First-principles data

| formula | space group | method | result |
|---|---|---|---|
| Au3In2Lu | P-3m1 | DFT-r2SCAN | unit cell volume (Z = 1) 122.3 Å³; volume per atom 20.38 Å³ |
| FeCo4Ni7 | P-1 | DFT-r2SCAN | unit cell volume 128.4 Å³; number of formula units Z 1; volume per atom 10.70 Å³ |